Hf$_3$Zr$_3$Al$_2$ (space group R32, No. 155) was studied in r2SCAN meta-GGA, where its ΔE$_{hull}$ equals 99 meV per atom, its E$_{coh}$ equals 5.62 eV/atom, its DOS at the Fermi level equals 0.90 per eV per atom, its bare linear specific-heat coefficient γ$_b$ equals 17.04 mJ/(mol K²), its theoretical density equals 8.58 g/cm3 and its heat of formation with spin-orbit effects included equals -0.203 eV/atom.
Ca$_2$NiZn$_2$ (space group C2/m, No. 12) was studied in r2SCAN meta-GGA, where its ΔE$_{hull}$ equals 11 meV per atom, its E$_{coh}$ equals 2.59 eV/atom, its DOS at the Fermi level equals 0.62 per eV per atom, its bare linear specific-heat coefficient γ$_b$ equals 7.35 mJ/(mol K²) and its theoretical density equals 4.13 g/cm3.
Pr$_2$BiN (space group P4/nmm, No. 129) was studied in r2SCAN+rVV10 (remark: 4f levels left out), where its ΔE$_{hull}$ equals 7 meV per atom, its DOS at the Fermi level equals 0.13 per eV per atom, its bare linear specific-heat coefficient γ$_b$ equals 1.20 mJ/(mol K²), its theoretical density equals 7.88 g/cm3 and its heat of formation with spin-orbit effects included equals -1.377 eV/atom.
Within r2SCAN meta-GGA, Y$_2$Ru$_2$Sn$_2$C (space group C2/m, No. 12) is found to have a ΔE$_{hull}$ of 0.0 meV per atom, an E$_{coh}$ of 5.56 eV/atom, a DOS at the Fermi level of 0.52 per eV per atom, a bare linear specific-heat coefficient γ$_b$ of 8.54 mJ/(mol K²), a theoretical density of 7.46 g/cm3 and a heat of formation with spin-orbit effects included of -0.569 eV/atom.